Computed values

K3BiAs6Se12 (P-3) by HSE06 → calculated energy band gap 2.22 eV